First-principles data

| formula | symmetry | system | theory | remark | result |
|---|---|---|---|---|---|
| Gd2S3-type Y2O3 | - | electron carriers | HSE06 + SOC | - | Seebeck coefficient S at T = 600 K and doping concentration 1e+18 cm⁻³ -530 uV/K; Seebeck coefficient S at T = 600 K and doping concentration 1e+19 cm⁻³ -334 uV/K; Seebeck coefficient S at T = 600 K and doping concentration 1e+20 cm⁻³ -152 uV/K; Seebeck coefficient S at T = 600 K and doping concentration 1e+21 cm⁻³ -39 uV/K |
| La6UO12 | R-3 | electrons | r2SCAN + SOC | The electrons are so heavy that they may hop rather than move in bands, which the calculation assumes | Seebeck coefficient S at T = 600 K and doping concentration 1e+18 cm⁻³ -751 uV/K; Seebeck coefficient S at T = 600 K and doping concentration 1e+19 cm⁻³ -552 uV/K; Seebeck coefficient S at T = 600 K and doping concentration 1e+20 cm⁻³ -352 uV/K; Seebeck coefficient S at T = 600 K and doping concentration 1e+21 cm⁻³ -141 uV/K |
| Cu2MgGeTe4 | I-42m | electron carriers | HSE06 + SOC | - | Seebeck coefficient S at T = 600 K and doping concentration 1e+18 cm⁻³ -514 uV/K; Seebeck coefficient S at T = 600 K and doping concentration 1e+19 cm⁻³ -320 uV/K; Seebeck coefficient S at T = 600 K and doping concentration 1e+20 cm⁻³ -150 uV/K; Seebeck coefficient S at T = 600 K and doping concentration 1e+21 cm⁻³ -64 uV/K |
| Ba2NCl | R-3m | holes | r2SCAN + SOC | The undoped crystal's own electrons and holes change the coefficient by 10 μV/K or more up to 10¹⁸ per cm³ at 900 K, and the second set's often at heavier doping and lower temperature too. Those values hang on the gap, and on giving electrons and holes the same relaxation time. r2SCAN usually makes a gap too narrow. HSE06 gives these bands a gap of 1.88 eV | Seebeck coefficient S at T = 600 K and doping concentration 1e+18 cm⁻³ 780 uV/K; Seebeck coefficient S at T = 600 K and doping concentration 1e+19 cm⁻³ 582 uV/K; Seebeck coefficient S at T = 600 K and doping concentration 1e+20 cm⁻³ 384 uV/K; Seebeck coefficient S at T = 600 K and doping concentration 1e+21 cm⁻³ 191 uV/K |
| LaCuW2O8 | P-1 | electron carriers | r2SCAN + SOC | - | Seebeck coefficient S at T = 600 K and doping concentration 1e+18 cm⁻³ -708 uV/K; Seebeck coefficient S at T = 600 K and doping concentration 1e+19 cm⁻³ -510 uV/K; Seebeck coefficient S at T = 600 K and doping concentration 1e+20 cm⁻³ -313 uV/K; Seebeck coefficient S at T = 600 K and doping concentration 1e+21 cm⁻³ -127 uV/K |
| InAlTeO6 | P-31c | electron carriers | r2SCAN + SOC | - | Seebeck coefficient S at T = 600 K and doping concentration 1e+18 cm⁻³ -432 uV/K; Seebeck coefficient S at T = 600 K and doping concentration 1e+19 cm⁻³ -239 uV/K; Seebeck coefficient S at T = 600 K and doping concentration 1e+20 cm⁻³ -84 uV/K |
| Ag2CdSiTe2Se2 | Fmm2 | electrons | r2SCAN + SOC | The undoped crystal's own electrons and holes change the coefficient by 10 μV/K or more up to 10¹⁸ per cm³ at 600 K and up to 10¹⁸ at 900 K, and the second set's often at heavier doping and lower temperature too. Those values hang on the gap, and on giving electrons and holes the same relaxation time. r2SCAN usually makes a gap too narrow. HSE06 gives these bands a gap of 0.91 eV | Seebeck coefficient S at T = 600 K and doping concentration 1e+18 cm⁻³ -298 uV/K; Seebeck coefficient S at T = 600 K and doping concentration 1e+19 cm⁻³ -145 uV/K; Seebeck coefficient S at T = 600 K and doping concentration 1e+20 cm⁻³ -78 uV/K |
| TlNbOBr4 | C2 | valence-band holes | HSE06 + SOC | - | Seebeck coefficient S at T = 600 K and doping concentration 1e+18 cm⁻³ 564 uV/K; Seebeck coefficient S at T = 600 K and doping concentration 1e+19 cm⁻³ 368 uV/K; Seebeck coefficient S at T = 600 K and doping concentration 1e+20 cm⁻³ 187 uV/K; Seebeck coefficient S at T = 600 K and doping concentration 1e+21 cm⁻³ 74 uV/K |
| Na3NpO4(OH)2 | Fdd2 | electrons | r2SCAN + SOC | The undoped crystal's own electrons and holes change the coefficient by 10 μV/K or more up to 10²⁰ per cm³ at 900 K, and the second set's often at heavier doping and lower temperature too. Those values, of which some even have their sign reversed, hang on the gap, and on giving electrons and holes the same relaxation time. r2SCAN usually makes a gap too narrow. HSE06 gives these bands a gap of 3.14 eV; The electrons are so heavy that they may hop rather than move in bands, which the calculation assumes | Seebeck coefficient S at T = 600 K and doping concentration 1e+19 cm⁻³ -618 uV/K; Seebeck coefficient S at T = 600 K and doping concentration 1e+20 cm⁻³ -419 uV/K; Seebeck coefficient S at T = 600 K and doping concentration 1e+21 cm⁻³ -214 uV/K |
| beta-La2WO6 | P212121 | electrons | HSE06 | The electrons are so heavy that they may hop rather than move in bands, which the calculation assumes | Seebeck coefficient S at T = 600 K and doping concentration 1e+18 cm⁻³ -762 uV/K; Seebeck coefficient S at T = 600 K and doping concentration 1e+19 cm⁻³ -564 uV/K; Seebeck coefficient S at T = 600 K and doping concentration 1e+20 cm⁻³ -365 uV/K; Seebeck coefficient S at T = 600 K and doping concentration 1e+21 cm⁻³ -165 uV/K |
| TaMoN | P4/nmm | electrons | r2SCAN + SOC | The undoped crystal's own electrons and holes change the coefficient by 10 μV/K or more up to 10²¹ per cm³ at 300 K, up to 10²¹ at 600 K and up to 10²¹ at 900 K, and the second set's often at heavier doping and lower temperature too. Those values, of which some even have their sign reversed, hang on the overlap, and on giving electrons and holes the same relaxation time. r2SCAN can close a real gap. HSE06 gives these bands no gap | Seebeck coefficient S at T = 600 K and doping concentration 1e+18 cm⁻³ 4 uV/K; Seebeck coefficient S at T = 600 K and doping concentration 1e+19 cm⁻³ 4 uV/K; Seebeck coefficient S at T = 600 K and doping concentration 1e+20 cm⁻³ 5 uV/K; Seebeck coefficient S at T = 600 K and doping concentration 1e+21 cm⁻³ 8 uV/K |
| MgSb4Se7 | C2/m | valence-band holes | HSE06 + SOC | - | Seebeck coefficient S at T = 600 K and doping concentration 1e+18 cm⁻³ 606 uV/K; Seebeck coefficient S at T = 600 K and doping concentration 1e+19 cm⁻³ 432 uV/K; Seebeck coefficient S at T = 600 K and doping concentration 1e+20 cm⁻³ 257 uV/K; Seebeck coefficient S at T = 600 K and doping concentration 1e+21 cm⁻³ 95 uV/K |
| orthorhombic LaGaO3 | Pnma | holes | HSE06 + SOC | - | Seebeck coefficient S at T = 600 K and doping concentration 1e+18 cm⁻³ 843 uV/K; Seebeck coefficient S at T = 600 K and doping concentration 1e+19 cm⁻³ 645 uV/K; Seebeck coefficient S at T = 600 K and doping concentration 1e+20 cm⁻³ 446 uV/K; Seebeck coefficient S at T = 600 K and doping concentration 1e+21 cm⁻³ 249 uV/K |
| Rb2Hg2PdCl8 | C2/m | electron carriers | HSE06 + SOC | - | Seebeck coefficient S at T = 600 K and doping concentration 1e+18 cm⁻³ -724 uV/K; Seebeck coefficient S at T = 600 K and doping concentration 1e+19 cm⁻³ -526 uV/K; Seebeck coefficient S at T = 600 K and doping concentration 1e+20 cm⁻³ -326 uV/K; Seebeck coefficient S at T = 600 K and doping concentration 1e+21 cm⁻³ -119 uV/K |
| Ca3Ge2As4 | P2_1/c | valence-band holes | r2SCAN + SOC | The undoped crystal's own electrons and holes change the coefficient by 10 μV/K or more up to 10¹⁸ per cm³ at 900 K, and the second set's often at heavier doping and lower temperature too. Those values hang on the gap, and on giving electrons and holes the same relaxation time. r2SCAN usually makes a gap too narrow. In the DFT code and without spin-orbit coupling, HSE06 gives these bands a gap of 1.22 eV | Seebeck coefficient S at T = 600 K and doping concentration 1e+18 cm⁻³ 517 uV/K; Seebeck coefficient S at T = 600 K and doping concentration 1e+19 cm⁻³ 321 uV/K; Seebeck coefficient S at T = 600 K and doping concentration 1e+20 cm⁻³ 144 uV/K; Seebeck coefficient S at T = 600 K and doping concentration 1e+21 cm⁻³ 67 uV/K |
| CdAlCl4 | P-1 | electron carriers | r2SCAN + SOC | - | Seebeck coefficient S at T = 600 K and doping concentration 1e+18 cm⁻³ -564 uV/K; Seebeck coefficient S at T = 600 K and doping concentration 1e+19 cm⁻³ -367 uV/K; Seebeck coefficient S at T = 600 K and doping concentration 1e+20 cm⁻³ -182 uV/K; Seebeck coefficient S at T = 600 K and doping concentration 1e+21 cm⁻³ -45 uV/K |
| 2H-MoSe2 | P6_3/mmc | electron carriers | HSE06 + SOC | - | Seebeck coefficient S at T = 600 K and doping concentration 1e+18 cm⁻³ -689 uV/K; Seebeck coefficient S at T = 600 K and doping concentration 1e+19 cm⁻³ -491 uV/K; Seebeck coefficient S at T = 600 K and doping concentration 1e+20 cm⁻³ -298 uV/K; Seebeck coefficient S at T = 600 K and doping concentration 1e+21 cm⁻³ -132 uV/K |
| S | P3_221 | electron carriers | r2SCAN + SOC | - | Seebeck coefficient S at T = 600 K and doping concentration 1e+18 cm⁻³ -665 uV/K; Seebeck coefficient S at T = 600 K and doping concentration 1e+19 cm⁻³ -467 uV/K; Seebeck coefficient S at T = 600 K and doping concentration 1e+20 cm⁻³ -271 uV/K; Seebeck coefficient S at T = 600 K and doping concentration 1e+21 cm⁻³ -94 uV/K |
| SrSiO3 | Pm-3m | electron carriers | HSE06 + SOC | - | Seebeck coefficient S at T = 600 K and doping concentration 1e+18 cm⁻³ -442 uV/K; Seebeck coefficient S at T = 600 K and doping concentration 1e+19 cm⁻³ -248 uV/K; Seebeck coefficient S at T = 600 K and doping concentration 1e+20 cm⁻³ -90 uV/K |
| CaBi2Te4 | R-3m | valence-band holes | r2SCAN + SOC | The undoped crystal's own electrons and holes change the coefficient by 10 μV/K or more up to 10¹⁸ per cm³ at 300 K, up to 10¹⁹ at 600 K and up to 10²⁰ at 900 K, and the second set's often at heavier doping and lower temperature too. Those values, of which some even have their sign reversed, hang on the gap, and on giving electrons and holes the same relaxation time. r2SCAN usually makes a gap too narrow. HSE06 gives these bands a gap of 0.16 eV | Seebeck coefficient S at T = 600 K and doping concentration 1e+18 cm⁻³ -48 uV/K; Seebeck coefficient S at T = 600 K and doping concentration 1e+19 cm⁻³ 91 uV/K; Seebeck coefficient S at T = 600 K and doping concentration 1e+20 cm⁻³ 125 uV/K |
| LaBiO4 | I41/a | holes | HSE06 + SOC | - | Seebeck coefficient S at T = 600 K and doping concentration 1e+18 cm⁻³ 830 uV/K; Seebeck coefficient S at T = 600 K and doping concentration 1e+19 cm⁻³ 632 uV/K; Seebeck coefficient S at T = 600 K and doping concentration 1e+21 cm⁻³ 234 uV/K |
| spinel ZnIn2O4 | Fd-3m | holes | r2SCAN + SOC | The holes are so heavy that they may hop rather than move in bands, which the calculation assumes | Seebeck coefficient S at T = 600 K and doping concentration 1e+18 cm⁻³ 894 uV/K; Seebeck coefficient S at T = 600 K and doping concentration 1e+19 cm⁻³ 696 uV/K; Seebeck coefficient S at T = 600 K and doping concentration 1e+20 cm⁻³ 497 uV/K; Seebeck coefficient S at T = 600 K and doping concentration 1e+21 cm⁻³ 297 uV/K |
| HgZnSe2 | Pmn21 | holes | r2SCAN + SOC | The undoped crystal's own electrons and holes change the coefficient by 10 μV/K or more up to 10¹⁹ per cm³ at 600 K and up to 10¹⁹ at 900 K, and the second set's often at heavier doping and lower temperature too. Those values, of which some even have their sign reversed, hang on the gap, and on giving electrons and holes the same relaxation time. r2SCAN usually makes a gap too narrow | Seebeck coefficient S at T = 600 K and doping concentration 1e+19 cm⁻³ 371 uV/K; Seebeck coefficient S at T = 600 K and doping concentration 1e+20 cm⁻³ 199 uV/K; Seebeck coefficient S at T = 600 K and doping concentration 1e+21 cm⁻³ 72 uV/K |
| HgZn2S3 | Fdd2 | valence-band holes | r2SCAN + SOC | - | Seebeck coefficient S at T = 600 K and doping concentration 1e+18 cm⁻³ 677 uV/K; Seebeck coefficient S at T = 600 K and doping concentration 1e+19 cm⁻³ 479 uV/K; Seebeck coefficient S at T = 600 K and doping concentration 1e+20 cm⁻³ 284 uV/K; Seebeck coefficient S at T = 600 K and doping concentration 1e+21 cm⁻³ 113 uV/K |
| HgGeSe | C2/m | electron carriers | r2SCAN + SOC | The undoped crystal's own electrons and holes change the coefficient by 10 μV/K or more up to 10²¹ per cm³ at 300 K, up to 10²¹ at 600 K and up to 10²¹ at 900 K, and the second set's often at heavier doping and lower temperature too. Those values hang on the overlap, and on giving electrons and holes the same relaxation time. r2SCAN can close a real gap. HSE06 gives these bands no gap | Seebeck coefficient S at T = 600 K and doping concentration 1e+18 cm⁻³ -31 uV/K; Seebeck coefficient S at T = 600 K and doping concentration 1e+19 cm⁻³ -32 uV/K; Seebeck coefficient S at T = 600 K and doping concentration 1e+20 cm⁻³ -35 uV/K; Seebeck coefficient S at T = 600 K and doping concentration 1e+21 cm⁻³ -38 uV/K |
| Sr5Mo2N7 | P-1 | valence-band holes | HSE06 + SOC | The holes are so heavy that they may hop rather than move in bands, which the calculation assumes | Seebeck coefficient S at T = 600 K and doping concentration 1e+18 cm⁻³ 697 uV/K; Seebeck coefficient S at T = 600 K and doping concentration 1e+19 cm⁻³ 498 uV/K; Seebeck coefficient S at T = 600 K and doping concentration 1e+20 cm⁻³ 298 uV/K; Seebeck coefficient S at T = 600 K and doping concentration 1e+21 cm⁻³ 81 uV/K |
| ScO2 | C2/m | electron carriers | HSE06 + SOC | - | Seebeck coefficient S at T = 600 K and doping concentration 1e+18 cm⁻³ -745 uV/K; Seebeck coefficient S at T = 600 K and doping concentration 1e+19 cm⁻³ -546 uV/K; Seebeck coefficient S at T = 600 K and doping concentration 1e+20 cm⁻³ -349 uV/K; Seebeck coefficient S at T = 600 K and doping concentration 1e+21 cm⁻³ -157 uV/K |
| YMgTl | P-62m | valence-band holes | HSE06 + SOC | - | Seebeck coefficient S at T = 600 K and doping concentration 1e+18 cm⁻³ -35 uV/K; Seebeck coefficient S at T = 600 K and doping concentration 1e+19 cm⁻³ -34 uV/K; Seebeck coefficient S at T = 600 K and doping concentration 1e+20 cm⁻³ -24 uV/K; Seebeck coefficient S at T = 600 K and doping concentration 1e+21 cm⁻³ 43 uV/K |
| K3NaW2O8 | C2/c | valence-band holes | HSE06 + SOC | The holes are so heavy that they may hop rather than move in bands, which the calculation assumes | Seebeck coefficient S at T = 600 K and doping concentration 1e+18 cm⁻³ 869 uV/K; Seebeck coefficient S at T = 600 K and doping concentration 1e+19 cm⁻³ 670 uV/K; Seebeck coefficient S at T = 600 K and doping concentration 1e+20 cm⁻³ 472 uV/K; Seebeck coefficient S at T = 600 K and doping concentration 1e+21 cm⁻³ 272 uV/K |
| CuScZrS4 | Imma | valence-band holes | r2SCAN + SOC | The undoped crystal's own electrons and holes change the coefficient by 10 μV/K or more up to 10¹⁹ per cm³ at 300 K, up to 10²⁰ at 600 K and up to 10²⁰ at 900 K, and the second set's often at heavier doping and lower temperature too. Those values, of which some even have their sign reversed, hang on the gap, and on giving electrons and holes the same relaxation time. r2SCAN usually makes a gap too narrow. HSE06 gives these bands a gap of 0.74 eV | Seebeck coefficient S at T = 600 K and doping concentration 1e+18 cm⁻³ -12 uV/K; Seebeck coefficient S at T = 600 K and doping concentration 1e+19 cm⁻³ 79 uV/K; Seebeck coefficient S at T = 600 K and doping concentration 1e+20 cm⁻³ 232 uV/K; Seebeck coefficient S at T = 600 K and doping concentration 1e+21 cm⁻³ 94 uV/K |
| ordered GeSe1.5S0.5 | Cm | valence-band holes | HSE06 + SOC | - | Seebeck coefficient S at T = 600 K and doping concentration 1e+18 cm⁻³ 710 uV/K; Seebeck coefficient S at T = 600 K and doping concentration 1e+19 cm⁻³ 512 uV/K; Seebeck coefficient S at T = 600 K and doping concentration 1e+20 cm⁻³ 320 uV/K; Seebeck coefficient S at T = 600 K and doping concentration 1e+21 cm⁻³ 150 uV/K |
| InAl3Sb4 | P-43m | holes | r2SCAN + SOC | The undoped crystal's own electrons and holes change the coefficient by 10 μV/K or more up to 10¹⁸ per cm³ at 900 K, and the second set's often at heavier doping and lower temperature too. Those values hang on the gap, and on giving electrons and holes the same relaxation time. r2SCAN usually makes a gap too narrow. HSE06 gives these bands a gap of 1.27 eV | Seebeck coefficient S at T = 600 K and doping concentration 1e+18 cm⁻³ 537 uV/K; Seebeck coefficient S at T = 600 K and doping concentration 1e+19 cm⁻³ 341 uV/K; Seebeck coefficient S at T = 600 K and doping concentration 1e+20 cm⁻³ 163 uV/K; Seebeck coefficient S at T = 600 K and doping concentration 1e+21 cm⁻³ 59 uV/K |